Compound, Symmetry, Theory, Remark, Net moment [μB per formula unit]
Li4O(SO4), C2, r2SCANh, -, 0.00
CoPtNi2N, P4/mmm, MS0, not the ground state, 1.40
CoNi4AsTe2, No. 166, r2SCAN, -, 0.00
La3Ge2, No. 148, PBEsol, -, 0.00
Sc4Sn3, No. 220, r2SCAN+rVV10, -, 0.00
CaMg11Al, No. 12, revTPSS, -, 0.00
Mn5FeAs4, No. 115, r2SCAN, -, 0.00
PtGe2, Cmce, r2SCAN, -, 0.00
Y3Os4Ga8, No. 221, r2SCAN, -, 0.00
Sr7HgTa32O88, No. 5, r2SCAN, -, 0.00
Zr2GeN4, Imma, r2SCAN, -, 0.00
InNbO3, P-1, r2SCAN, -, 0.00
RbPtTl, No. 129, r2SCAN, -, 0.00
half-Heusler TiCoSn, -, LDA, -, 0.00
ScAlCO, No. 166, r2SCAN+rVV10, -, 0.00
sodium tantalate, No. 167, r2SCAN, -, 0.00
Sr2Ac3N3H4, No. 139, r2SCAN, -, 0.00
Ir3P2, P-4m2, r2SCAN, -, 0.00
Cr2S15, No. 146, PBE, -, 0.00
SrSbSe2F, No. 14, r2SCAN+rVV10, -, 0.00
Sc2MnAlBi, No. 11, r2SCAN+rVV10, -, 0.00
Ir2AgGa, No. 123, r2SCAN, -, 0.00
PdBi2, I4/mmm, PBE, -, 0.00
LiBiCl4, P-1, r2SCAN+rVV10, -, 0.00
Mg3Rh4B2, No. 10, r2SCAN, -, 0.00
Sc6NiRh, I4/mmm, r2SCAN, -, 3.97
Ca2NbVO6, No. 2, r2SCAN+U, -, 0.00
WMn8Ni, P4/m, r2SCAN, -, 2.97
Ba2Ir3O8, R-3m, r2SCAN, the magnetic order is undecided, 0.00
Zr8C4O3, No. 12, r2SCAN, -, 0.00
pyrochlore scandium disilicate, -, r2SCAN, -, 0.00
Ti2MnCo, P4/mmm, PBE, -, 0.18